## AgMg2InTe4 (I-42m)
DFT (r2SCAN) results
Frohlich coupling (hole): 0.79
Frohlich coupling (electron): 0.36

## 2H-MoSe2 (P63/mmc)
DFT (r2SCAN) results
Frohlich coupling (hole): 0.032
Frohlich coupling (electron): 0.026